Simulation summary

rhombohedral Zn2GaBiO6 (R3) by DFT-PBEsol => unit-cell volume (hexagonal axes) 331.8 Å³, number of formula units Z 3
orthorhombic BaCdTe2 (Pnma) by r²SCAN+rVV10 => cell volume (16 atoms) 588.2 Å³, volume per atom 36.76 Å³
hexagonal K3PtAuC4 (P6_3mc) by DFT (r2SCAN) => volume of the conventional unit cell 475.4 Å³, number of formula units Z 2
trigonal InSnSe3 (P-31m) by r²SCAN+rVV10 => unit cell volume (Z = 2) 277.9 Å³, volume per atom 27.79 Å³
cubic Au9In4 (P-43m) by PET-OMat-S (machine-learned potential) => cell volume V (Z = 4) 1013 Å³, volume per atom 19.48 Å³
monoclinic La5Pt (Cm) by DFT (r2SCAN) => conventional cell volume (12 atoms) 421.3 Å³
tetragonal PdAu3Cu4Sn4 (I4mm) by DFT (r2SCAN) => cell volume 426.7 Å³, number of formula units Z 2
tetragonal ZrNbN (P4/nmm) by DFT (r2SCAN) => volume of the unit cell (Z = 2) 86.76 Å³
orthorhombic SiC (Cmc2_1) by DFT-PBE => unit-cell volume (40 atoms) 426.4 Å³, volume per atom 10.66 Å³
monoclinic HfSnSe4 (C2/m) by PET-OMat-S+D3(BJ) (machine-learned potential) => unit-cell volume (Z = 4) 604.2 Å³
tetragonal MnSnO4 (I4_1md) by r²SCAN+U => volume of the unit cell 256.8 Å³, number of formula units Z 4
orthorhombic Ba2In2BrF3 (Cmcm) by DFT (r2SCAN) => unit-cell volume 841.3 Å³, number of atoms in the cell 32, volume per atom 26.29 Å³
Cu2AsF (P21) by r²SCAN+rVV10 => unit cell volume (80 atoms) 1099 Å³
trigonal HfTaN2 (P-3m1) by DFT-PBEsol => unit cell volume 44.63 Å³, number of atoms in the cell 4
Mn8Ir (I4/mmm) by DFT (r2SCAN) => cell volume 257.4 Å³, number of formula units Z 2, volume per atom 14.30 Å³
triclinic C16H28CuN4O14 (P-1) by r²SCAN+rVV10 => cell volume 532.3 Å³, number of atoms in the cell 63
Zr2N (R-3m) by DFT (r2SCAN) => unit cell volume (hexagonal axes, 9 atoms) 147.5 Å³
GaAl3N2As2 (Cm) by hybrid DFT (HSE06) => unit cell volume (16 atoms) 250.6 Å³
cubic Ca6Sn2O (Fm-3m) by DFT (r2SCAN) => unit cell volume (36 atoms) 950.0 Å³
trigonal CoCu3Al6 (P3m1) by AM05 => cell volume (Z = 1) 141.4 Å³, volume per atom 14.14 Å³
monoclinic RbSbO2 (C2/c) by DFT-PBEsol => unit-cell volume 332.0 Å³, number of atoms in the cell 16
rhombohedral Na3CuI4 (R-3m) by r²SCAN+D3(BJ)-ATM => unit cell volume (hexagonal axes) 717.1 Å³, number of formula units Z 3
orthorhombic WMo2Si6 (C222) by DFT-PBEsol => unit cell volume (Z = 2) 238.9 Å³
tetragonal La2MgPt3Ge4 (P-4m2) by DFT (r2SCAN) => volume of the conventional unit cell 199.4 Å³, number of atoms in the cell 10, volume per atom 19.94 Å³
orthorhombic CsAuHgTe2 (Cmme) by DFT (r2SCAN) => volume of the conventional unit cell (Z = 4) 759.4 Å³
tetragonal Fr4OCl2 (I4/mmm) by hybrid DFT (HSE06) => unit cell volume 624.2 Å³, number of formula units Z 2
LiGdCl2 (P63/mmc) by DFT (r2SCAN) => unit cell volume 161.0 Å³, number of formula units Z 2
Ba5CaIn2O2 (I4/mmm) by r²SCAN+rVV10 => unit cell volume 621.2 Å³, number of formula units Z 2, volume per atom 31.06 Å³
Sc3AlO6 (R-3) by DFT (r2SCAN) => conventional cell volume (hexagonal axes) 658.2 Å³, number of formula units Z 6
tetragonal Rb2CaH4 (I4/mmm) by PET-MAD-S 1.6 (machine-learned potential) => volume of the unit cell 296.6 Å³, number of formula units Z 2, volume per atom 21.18 Å³
tetragonal HfTiZn (P4/nmm) by DFT-PBEsol => unit cell volume 104.1 Å³, number of atoms in the cell 6
Li4AgCl5 (I4/mmm) by vdW-DF-cx => conventional cell volume 358.6 Å³, number of atoms in the cell 20, volume per atom 17.93 Å³